## Pd8SnSb2 [C2/m]
HSE06 results
calculated electronic band gap: 0.00 eV

## RbHoSeS [R3m]
HSE06 results
remark: 4f levels left out
calculated electronic band gap: 2.85 eV

## C22H28N6O8Zn [P-1]
HSE06 results
calculated electronic band gap: 3.69 eV

## YPd4Cu2Si [R-3m], biaxially strained by -0.75% in the (0001) plane
r2SCAN+D3(BJ)-ATM+SOC results
calculated electronic band gap: 0.00 eV

## La5Si2As2 [Cmce]
r2SCAN+rVV10 results
calculated electronic band gap: 0.00 eV

## YCu2Al3 [P6/mmm], +4.5% shear strain between [0001] and [11-20]
AM05 results
calculated electronic band gap: 0.00 eV

## FeCoPt2 [P4/mmm]
r2SCAN results
calculated electronic band gap: 0.00 eV

## Sc2SSeTe [Pm]
HSE06+D3(BJ) results
calculated electronic band gap: 0.96 eV

## CsIF6 [R-3], biaxially strained by +1% in the (10-10) plane
evGW0@r2SCAN results
calculated electronic band gap: 7.42 eV

## NbRu3 [P63/mmc], on the lattice of WRu3
HISS results
calculated electronic band gap: 0.00 eV
expt.: unstrained NbRu3 (phase not stated): band gap 0 eV (a metal, no gap)

## C2H2KN5O2 [P2_1/c]
HSE06 results
calculated electronic band gap: 5.40 eV

## Ag3CuAu2Sn2 [Amm2]
HSEsol results
calculated electronic band gap: 0.00 eV

## cubic perovskite KZnF3, at 10 GPa
TPSS results
calculated electronic band gap: 4.20 eV

## Sc6ZnP2Se3 [C2/m]
r2SCAN results
calculated electronic band gap: 0.00 eV

## ScMnAu2 [P4/mmm], in the ScMnPt2 lattice
PBEsol+DMFT results
calculated electronic band gap: 0.00 eV

## BaPbSi2O6 [Cmcm]
HSE06 results
calculated electronic band gap: 5.14 eV